DFT results

Formula	Space group	Method	Result
tetragonal Pd2CuZn	P4mm	DFT-PBEsol	cell volume 53.43 Å³; number of atoms in the cell 4; volume per atom 13.36 Å³
hexagonal Zr3Pd2PtIn3	P-62m	DFT-r2SCAN	unit-cell volume 176.0 Å³; number of formula units Z 1
Ag2HgSnSe4	Pmn21	MACE-MPA-0 (machine-learned potential)	cell volume V 468.1 Å³; number of formula units Z 2
rhombohedral MoS2 (molybdenum disulphide)	R-3m	rVV10	unit cell volume (hexagonal axes) 165.4 Å³; number of formula units Z 3
orthorhombic TiW3	Cmmm	DFT-r2SCAN	volume of the unit cell 127.6 Å³; number of formula units Z 2; volume per atom 15.95 Å³
monoclinic Na2ZnO2	P21/c	DFT-r2SCAN	unit cell volume (Z = 4) 258.8 Å³; volume per atom 12.94 Å³
orthorhombic ScV3O4Br4	Fmm2	r²SCAN+D3(BJ)-ATM	unit cell volume 894.9 Å³; number of atoms in the cell 48
monoclinic SrMnTi(PO4)3	Cc	r²SCAN+U	unit cell volume 941.0 Å³; number of formula units Z 4
orthorhombic Hf4Nb4ZnIn	Cmmm	PET-OMat-S (machine-learned potential)	unit cell volume (Z = 2) 396.8 Å³
tetragonal Ti2Cd	I4/mmm	DFT-PBE	cell volume (Z = 2) 110.7 Å³; volume per atom 18.45 Å³
monoclinic Y2PtSn	P21/m	DFT-r2SCAN	volume of the unit cell 200.7 Å³; number of atoms in the cell 8
tetragonal MgYScPt2	I-4m2	DFT-r2SCAN	conventional cell volume 207.5 Å³; number of atoms in the cell 10